| crystal | space group | functional | result |
|---|---|---|---|
| CaSb2Se2F4 | I4/mmm | r²SCAN | unit cell volume 302.2 Å³; number of atoms in the cell 18; volume per atom 16.79 Å³ |
| SiGe | Amm2 | GGA-PBE | unit-cell volume 351.7 Å³; number of formula units Z 8; volume per atom 21.98 Å³ |